First-principles data

Crystal, Space group, Method, Remark, "κ_lat along the lowest-conductivity axis (T = 300 K, BTE, r²SCAN+U) [W/(m·K)]", r2SCAN+U Boltzmann-transport phonon thermal conductivity anisotropy factor (highest/lowest direction) at T = 300 K, Average lattice thermal conductivity at 300 K (dispersion-corrected r2SCAN+U) [W/(m·K)]
nickel sulfate (NiSO₄), "Cmcm, no. 63", Boltzmann equation in r2SCAN+U+rVV10, without scattering by spins, 10.81, 1.43, 12.42